When orthorhombic K2LiScP2 (Ibam) is calculated with r2SCAN+rVV10, the electron mass (along c) is 0.93 m_e, the electron mass (along a) is 2.0 m_e and the electron mass (along b) is 12 m_e.